Simulation summary

HfNbZn2 (Fm-3m); LDA; unit cell volume (16 atoms): 254.3 Å³
AlGaInP3 (P3m1); PET-OMAD-S+D3(BJ) (machine-learned potential); volume of the conventional unit cell (6 atoms): 128.1 Å³; volume per atom: 21.34 Å³
ordered Hf0.5Zr0.5O2 (Pc); SevenNet-0 (machine-learned potential); unit cell volume: 138.0 Å³; number of atoms in the cell: 12; volume per atom: 11.50 Å³
Nb3ON2 (P4/mmm); SOGGA; cell volume: 73.93 Å³; number of atoms in the cell: 6
orthorhombic EuF3; HSEsol; unit cell volume: 198.4 Å³; number of formula units Z: 4
Ti12Si17As7 (Amm2); r2SCAN; cell volume (Z = 2): 1084 Å³; volume per atom: 15.06 Å³
Sr2TlInBr5Cl (P1); vdW-DF-cx; conventional cell volume (10 atoms): 368.7 Å³; volume per atom: 36.87 Å³
Zr3CCl4 (P3m1); vdW-DF3-opt2; cell volume (Z = 1): 154.1 Å³; volume per atom: 19.26 Å³
MgPt2In (Pmm2); BLYP; cell volume (4 atoms): 72.69 Å³; volume per atom: 18.17 Å³
TiAuAl (F-43m); PBEsol; unit cell volume: 220.3 Å³; number of formula units Z: 4
CdPb2S2Se (P3m1); PBEsol; unit cell volume (Z = 1): 146.7 Å³; volume per atom: 24.45 Å³
Li5RbH4At2 (C222); PBEsol; cell volume V: 423.6 Å³; number of formula units Z: 2